Simulation summary

* PbH3Br (Cmc21): r2SCAN+D3(BJ) unit cell volume 386.4 Å³, number of formula units Z 4
* YCuSe2 (C2/m): r2SCAN cell volume (16 atoms) 370.8 Å³
* SrMg2Zn2 (I4/mmm): PET-MAD-S 1.6 (machine-learned potential) unit cell volume 238.8 Å³, number of atoms in the cell 10
* Rh2AgCu3 (Pm): MACE-MPA-0 (machine-learned potential) volume of the conventional unit cell 83.09 Å³, number of formula units Z 1
* strontium peroxide (I4/mmm): PBEsol unit cell volume (Z = 2) 81.81 Å³
* La2Ti4Pd3Rh (Amm2): HSE06 conventional cell volume 409.8 Å³, number of formula units Z 2
* MgSnO2(OH)2 (P1): r2SCAN+rVV10 conventional cell volume 158.9 Å³, number of formula units Z 2
* SrAg2Te2 (C2/c): SevenNet-l3i5 (machine-learned potential) cell volume V (Z = 4) 630.4 Å³, volume per atom 31.52 Å³
* Mn3FeGe3 (Cmc21): r2SCAN unit-cell volume 2106 Å³, number of atoms in the cell 140
* ZrGa2Ge (I4/mmm): PET-OMAD-S (machine-learned potential) volume of the conventional unit cell 135.7 Å³, number of formula units Z 2
* In2Al2NAs3 (Pmm2): MS1 volume of the conventional unit cell (Z = 1) 174.7 Å³
* Ga3Al (Pm-3m): r2SCAN unit cell volume 68.72 Å³, number of formula units Z 1
* K (Im-3m): PET-OMAD-S (machine-learned potential) volume of the conventional unit cell 140.9 Å³, number of atoms in the cell 2
* YAgSTe (Pmm2): PET-OMat-S+D3(BJ) (machine-learned potential) unit cell volume (Z = 1) 98.22 Å³, volume per atom 24.56 Å³
* Cs2TeBrF6 (Fm-3m): r2SCAN volume of the conventional unit cell (Z = 4) 987.0 Å³
* SrGa2Sb2 (P63/mmc): r2SCAN+rVV10 unit cell volume 290.9 Å³, number of atoms in the cell 10, volume per atom 29.09 Å³
* Mg4TaPd15 (P4/mmm): r2SCAN unit cell volume (Z = 1) 304.0 Å³
* Hg2ZnSe3 (P-3m1): LDA unit-cell volume (6 atoms) 124.9 Å³
* Ba3Ga4Ge2 (C2/m): PBEsol cell volume V 495.2 Å³, number of formula units Z 2
* Cs4Mg2CdZn3Te8 (C2): r2SCAN cell volume V 1324 Å³, number of formula units Z 2, volume per atom 36.78 Å³
* YHfZrTi (Cm): AM05 unit cell volume (Z = 4) 361.9 Å³, volume per atom 22.62 Å³
* Ga10SbP7As2 (Pm): PET-MAD-S 1.6 (machine-learned potential) unit cell volume 430.1 Å³, number of formula units Z 1, volume per atom 21.51 Å³
* In4NAs3 (P3m1): GFN1-xTB (tight binding) volume of the conventional unit cell (8 atoms) 198.1 Å³
* Ga4PSb2As (Pm): MACE-MPA-0 (machine-learned potential) cell volume 205.8 Å³, number of formula units Z 1
* AlGaSe3 (Cc): PBEsol unit cell volume 547.2 Å³, number of formula units Z 4
* TlZrF6 (Fm-3m): r2SCAN cell volume V 681.0 Å³, number of formula units Z 4, volume per atom 21.28 Å³
* boron trioxide (Cm): r2SCAN+rVV10 conventional cell volume 96.80 Å³, number of formula units Z 2
* Ti4MoN4 (I4/m): PET-MAD-S 1.6 (machine-learned potential) cell volume V (Z = 2) 186.9 Å³
* Mo2Ru3Ir2Rh (Amm2): PET-OMat-S (machine-learned potential) unit cell volume (16 atoms) 229.4 Å³
* rock-salt BaS (Fm-3m): PBE unit cell volume (8 atoms) 267.7 Å³
* L21 ZrCo2Al: PBEsol conventional cell volume 215.5 Å³, number of atoms in the cell 16
* wolframite indium tantalate: r2SCAN unit-cell volume (Z = 2) 145.1 Å³, volume per atom 12.09 Å³